First-principles data

Crystal; Symmetry; Method; Remark; Result
Y2Ru2Zn; Immm; DFT (r2SCAN); -; "stiffness coefficient c44 27.6 GPa; stiffness coefficient c55 41.2 GPa; stiffness coefficient c66 44.6 GPa"
BiGaO3; Cm; DFT (r2SCAN); elastically unstable; stiffness coefficient c46 29.8 GPa
CuAuSeS3; P21/m; DFT (r2SCAN); -; "stiffness coefficient c11 36.2 GPa; stiffness coefficient c12 28.9 GPa; stiffness coefficient c13 33.8 GPa; stiffness coefficient c22 104 GPa; stiffness coefficient c23 25.4 GPa; stiffness coefficient c33 147 GPa"
AgPd2O4; Fd-3m; DFT (r2SCAN); -; "stiffness coefficient c11 158 GPa; stiffness coefficient c12 147 GPa; stiffness coefficient c44 24.2 GPa"
SrFe(AsO4)2; C2/m; r²SCAN+U; -; "stiffness coefficient c44 -2.4 GPa; stiffness coefficient c55 50.0 GPa; stiffness coefficient c66 7.6 GPa; stiffness coefficient c15 -18.7 GPa; stiffness coefficient c25 -17.1 GPa; stiffness coefficient c35 -15.7 GPa"
barium hexatitanate; P-1; DFT (r2SCAN); -; "stiffness coefficient c44 61.7 GPa; stiffness coefficient c55 67.4 GPa; stiffness coefficient c66 73.3 GPa; stiffness coefficient c14 3.9 GPa; stiffness coefficient c15 2.1 GPa; stiffness coefficient c16 -16.0 GPa"
Rb3Cd2Cl7; I4/mmm; r²SCAN+rVV10; -; "stiffness coefficient c11 56.4 GPa; stiffness coefficient c12 13.6 GPa; stiffness coefficient c13 16.8 GPa; stiffness coefficient c33 50.6 GPa; stiffness coefficient c44 6.6 GPa; stiffness coefficient c66 10.3 GPa"
Ag2MgSnS4; P-42m; DFT (r2SCAN); -; "stiffness coefficient c11 67.8 GPa; stiffness coefficient c12 52.4 GPa; stiffness coefficient c13 50.4 GPa; stiffness coefficient c33 72.8 GPa; stiffness coefficient c44 20.6 GPa; stiffness coefficient c66 24.4 GPa"
TiIn; P4/mmm; DFT (r2SCAN); -; "stiffness coefficient c11 191 GPa; stiffness coefficient c12 35.6 GPa; stiffness coefficient c13 66.1 GPa; stiffness coefficient c33 136 GPa; stiffness coefficient c44 74.0 GPa; stiffness coefficient c66 37.5 GPa"
SrSnVO5; C2/c; r²SCAN+U; elastically unstable; stiffness coefficient c46 32.4 GPa
BaFeCr2O8; P-1; r²SCAN+U; -; "stiffness coefficient c24 -9.4 GPa; stiffness coefficient c25 2.2 GPa; stiffness coefficient c26 -0.2 GPa; stiffness coefficient c34 -3.1 GPa; stiffness coefficient c35 1.4 GPa; stiffness coefficient c36 -1.1 GPa"
Ba11In6O3; I4/mcm; DFT (r2SCAN); -; "stiffness coefficient c11 60.2 GPa; stiffness coefficient c12 16.1 GPa; stiffness coefficient c13 21.0 GPa; stiffness coefficient c33 59.7 GPa; stiffness coefficient c44 18.5 GPa; stiffness coefficient c66 19.7 GPa"
RhRuS4; P21/c; DFT (r2SCAN); -; stiffness coefficient c46 6.8 GPa
Rb2CeSc2Se6; C2/m; r²SCAN+rVV10; -; stiffness coefficient c46 6.7 GPa
C8H12N2O2; P21/c; r²SCAN+rVV10; -; stiffness coefficient c46 3.6 GPa
B33 HfNi; -; DFT (r2SCAN); -; "stiffness coefficient c11 215 GPa; stiffness coefficient c12 113 GPa; stiffness coefficient c13 139 GPa; stiffness coefficient c22 243 GPa; stiffness coefficient c23 136 GPa; stiffness coefficient c33 231 GPa"